| formula | space group | case | method | remark | result |
|---|---|---|---|---|---|
| monoclinic LiNa2Nb3O6 | Cm | - | HSE06 | - | theoretical band gap 2.36 eV |
| CoV | P63/mmc | (10-10) surface, 12.2 Å film | GGA-PBEsol | - | D(E) averaged from about 0.2 eV below to about 0.2 eV above EF 1.358 states/eV per atom; spin polarization near EF -3.87 %; max. atomic spin moment ms 0.988 μ_B |
| amorphous Sn54Mg26Ga20 oxide | - | - | r2SCAN+rVV10 | a learned potential made the glass | phonon heat capacity Cv(100 K) in the harmonic approximation 0.175 J g⁻¹ K⁻¹; phonon heat capacity Cv(150 K) in the harmonic approximation 0.270 J g⁻¹ K⁻¹; phonon heat capacity Cv(200 K) in the harmonic approximation 0.346 J g⁻¹ K⁻¹; phonon heat capacity Cv(250 K) in the harmonic approximation 0.403 J g⁻¹ K⁻¹; phonon heat capacity Cv(300 K) in the harmonic approximation 0.445 J g⁻¹ K⁻¹; phonon heat capacity Cv(400 K) in the harmonic approximation 0.498 J g⁻¹ K⁻¹ |
| orthorhombic GaGePt4Sc2 | Amm2 | - | r²SCAN | metallic, and in good metals electrons carry most of the heat | K/μ 2.69; longitudinal speed of sound 4.44 km s⁻¹; transverse elastic wave velocity vt 2.21 km s⁻¹; mean sound speed 2.48 km s⁻¹; Debye characteristic temperature 290 K; minimum lattice thermal conductivity κ_min 0.76 W/(m·K) |
| orthorhombic As2CsMg3PZn | Pmm2 | - | HSE06 | doubtful: it includes the strain energy of another functional's geometry | ΔHf -0.68 eV/atom |
| rhombohedral Cl6LiPb2Tl | R3 | - | r2SCAN+rVV10 | - | volume per atom 29.1 Å^3/atom |
| alpha-ZnP2 | P43212 | Se on P's site, site 8b at 0.01 0.02 0.37 | HSE06 | - | (+/0) charge transition level above the VBM 1.69 eV; (+/0) charge transition level below the CBM 0.46 eV; (0/-) charge transition level above the VBM 1.74 eV; (0/-) charge transition level below the CBM 0.41 eV |
| α-PbO2 | Pbcn | +1% uniaxial strain along [100], other dimensions held | LDA | - | total energy per atom referenced to zero strain 0.658 meV/atom; uniaxial stress (+ tensile, − compressive) 2.094 GPa |
| monoclinic AlCa4O8Ta | P21/c | - | r²SCAN | - | bulk modulus B 146 GPa |
| cubic Ca2O7Ru2 | Fd-3m | - | r²SCAN | - | K/μ 1.77; longitudinal speed of sound 7.72 km s⁻¹; transverse elastic wave velocity vt 4.39 km s⁻¹; mean sound speed 4.88 km s⁻¹; Debye characteristic temperature 633 K; minimum lattice thermal conductivity κ_min 1.7 W/(m·K) |
| orthorhombic CaO6SnTi2 | Amm2 | - | HSE06 | - | theoretical band gap 2.87 eV |
| orthorhombic F3InSn | Cmcm | - | r2SCAN+rVV10 | - | shortest Sn–F distance 2.07 Å; shortest In–F distance 2.49 Å |
| orthorhombic NiSc3 | Pnma | - | r²SCAN | - | magnetization M 0.00 μ_B/atom |
| Sc2Ru3Si4 | C2/c | - | r²SCAN | - | elastic stiffness constant C11 298 GPa; elastic stiffness constant C12 101 GPa; elastic stiffness constant C13 112 GPa; elastic stiffness constant C22 347 GPa; elastic stiffness constant C23 113 GPa; elastic stiffness constant C33 356 GPa |
| monoclinic GeN8P4Sn | Pc | - | r2SCAN+rVV10 | - | ΔHf -0.48 eV/atom |
| trigonal As2Cd2Sr | P-3m1 | - | r²SCAN | - | ΔHf -0.79 eV/atom |